DFT results

1. BeF4KLi (P6_3): r2SCAN+rVV10 conventional cell volume 183.8 Å³, number of formula units Z 2
2. Se5TeW3 (Cmc2_1): r2SCAN+rVV10 cell volume 776.9 Å³, number of atoms in the cell 36, volume per atom 21.58 Å³
3. CFSr (C2/m): PET-MAD-S 1.6 (machine-learned potential) volume of the conventional unit cell (12 atoms) 212.3 Å³
4. ferroelectric perovskite CdO3Ti (Pna2_1): DFT-LDA unit cell volume (Z = 4) 213.1 Å³, volume per atom 10.65 Å³
5. K3Y2LuTe6 (C2/m): r2SCAN meta-GGA unit cell volume (24 atoms) 846.9 Å³
6. NaCl-type CHf: PW91 conventional cell volume 101.0 Å³, number of formula units Z 4
7. PtSiZr (P4/nmm): SevenNet-0 (machine-learned potential) unit cell volume (Z = 2) 115.8 Å³
8. Ca2FeNb2O8 (C2/c): r2SCAN+U unit cell volume 645.3 Å³, number of formula units Z 4